MACE-MPA-0 (machine-learned potential) gives tetragonal GaAl₃Sb₄ in I4̄2m a cell volume V of 956.1 Å³ and a number of formula units Z of 4.
HSE06+D3 predicts that hexagonal WMo₂Te₆ in P6̄m2 has a volume of the unit cell (Z = 1) of 229.0 Å³.
r2SCAN meta-GGA gives tetragonal Zr₄NbC₅ in I4/mmm a cell volume (20 atoms) of 253.4 Å³.
r2SCAN meta-GGA predicts that rhombohedral CoNiSi₄ in R3̄m has a unit cell volume (hexagonal axes, Z = 3) of 227.3 Å³.
r²SCAN+rVV10 predicts that triclinic CsLuHf₂O₆ in P1̄ has a unit-cell volume of 344.8 Å³ and a number of formula units Z of 2.
DFT (PBEsol) gives Y3NiPd2Al3 in P-6 a conventional cell volume of 169.5 Å³ and a number of formula units Z of 1.
r2SCAN meta-GGA gives tetragonal CdZnSe₂ in P4̄m2 a volume of the unit cell (4 atoms) of 102.6 Å³ and a volume per atom of 25.66 Å³.
DFT-LDA predicts that orthorhombic MoSeTe in Pnma has a unit cell volume (12 atoms) of 263.3 Å³.
DFT (PBE) predicts that hexagonal TiC in P6₃mc has a cell volume of 95.29 Å³ and a number of formula units Z of 4.
vdW-DF3-opt1 predicts that orthorhombic PtPdAg₄ in Pmmm has a conventional cell volume (6 atoms) of 96.98 Å³ and a volume per atom of 16.16 Å³.
r2SCAN meta-GGA predicts that hexagonal close-packed Zn has a unit-cell volume of 29.17 Å³ and a number of atoms in the cell of 2.
r2SCAN meta-GGA predicts that MgSnBr6 in R-3 has a conventional cell volume (hexagonal axes) of 693.1 Å³, a number of formula units Z of 3 and a volume per atom of 28.88 Å³.
PET-MAD-S 1.6 (machine-learned potential) predicts that monoclinic Ga₄NAsPSb in C2 has a unit cell volume (Z = 2) of 317.0 Å³.
r2SCAN meta-GGA predicts that orthorhombic NbHfO₄ in Cmmm has a volume of the conventional unit cell (12 atoms) of 146.8 Å³.
r2SCAN meta-GGA predicts that C54-TiSi₂ has a unit cell volume of 335.1 Å³, a number of atoms in the cell of 24 and a volume per atom of 13.96 Å³.
r2SCAN meta-GGA gives orthorhombic Ta₂AgZn in Cmm2 a conventional cell volume of 134.5 Å³ and a number of formula units Z of 2.